DFT results

When NbSnBa2O6 [Fm-3m, cubic] is calculated with OFR2, the unit cell volume is 590.5 Å³ and the number of formula units Z is 4.

We ran HSE on Sc4Mn8Mg7O21 [C2/m, monoclinic] and found that its unit-cell volume is 861.6 Å³ and its number of atoms in the cell is 80.

When Na2Mn2Br7 [C2/m] is calculated with r2SCAN+U+rVV10, the conventional cell volume is 700.7 Å³ and the number of formula units Z is 2.

We ran r2SCAN+rVV10 on MgAl10N2O19 [C2/m] and found that its volume of the conventional unit cell is 620.8 Å³ and its number of atoms in the cell is 64.